Crystal; Symmetry; Theory; Result
Hf3O8Ti; Cmmm, no. 65; SevenNet-0 (machine-learned potential); "conventional cell volume 252.5 Å³; number of formula units Z 2"
Bi2MgPd; Pm, no. 6; r2SCAN+rVV10; "volume of the unit cell 405.0 Å³; number of formula units Z 4"